{"compound": "monoclinic copper gold bromide Cu2AuBr8", "space_group": "C2/m, no. 12", "method": "r²SCAN+U+rVV10", "saturation magnetization [T]": 0.035}
{"compound": "YNiGa5", "space_group": "P4/mmm", "method": "r2SCAN meta-GGA", "resistivity ρa at room temperature [uOhm cm]": 14, "electrical resistivity along the c axis at room temperature [uOhm cm]": 28}